At the DFT (PBEsol) level, Dy2Pd3Si4Zn (P-4m2) shows a unit cell volume (10 atoms) of 168.1 Å³.
At the r2SCAN meta-GGA level, O2Pt (Pbcn) shows a unit cell volume (Z = 4) of 128.6 Å³.